Calculated properties

Task: estimate the vdW-DF3-opt1 result for In$_3$LaSc$_2$ in P4/mmm.
Answer: elastic constant C33 90.41 GPa, elastic constant C44 54.25 GPa and Poisson's ratio (Hill average) 0.324

Q: What does LDA give for δ′-NNb in P6$_3$/mmc (uniaxial strain ∥ [0001]: +0.8%)?
A: The lowest optical phonon at the zone centre (negative if imaginary) is 185.9 cm⁻¹.

Q: What does GGA-PBEsol give for Br$_{10}$CsP$_2$Rb$_3$ in Pmm2 (in the CsRb$_3$P$_2$Cl$_{10}$ lattice)?
A: The bulk modulus is 25 GPa.

Q: What does r²SCAN give for Ba3CaO4 in Amm2?
A: The density is 5.34 g/cm³, the energy above competing phases is 103 meV/atom and the cohesive energy is 5.22 eV/atom.

Task: estimate the r²SCAN+U result for FeO$_6$SnW in C2/c.
Answer: electron effective mass 1.60 m_e

Q: What does HSE06 give for the point defect V$_{\mathrm{Ge}}$ in BaGeS$_4$Sr in P2$_1$/m (remark: By its imaginary polar vibration the perfect crystal would distort at 0 K, and these numbers are for the undistorted form)?
A: The transition level above valence band (+2/0) is 1.36 eV, the transition level below conduction band (+2/0) is 2.18 eV, the transition level above valence band (0/-2) is 1.75 eV, the transition level below conduction band (0/-2) is 1.79 eV, the transition level above valence band (-2/-4) is 2.41 eV and the transition level below conduction band (-2/-4) is 1.13 eV.

Task: estimate the SevenNet-l3i5 (machine-learned potential) result for Ag2CuTiSe4 in I-4.
Answer: volume 25 Å³/atom

Q: What does r²SCAN+rVV10 give for Ca$_3$Te$_2$ in R-3m?
A: The mean Bader charge (Ca) is 1.03 e and the mean Bader charge (Te) is -1.55 e.